DFT results

Compound	Space group	Method	Net moment [μB/formula unit]
MoSiAs	P4/nmm	DFT (r2SCAN)	0.00
Fe4Ge2Rh2Si4ThY2	I4/mmm	DFT (r2SCAN)	10.56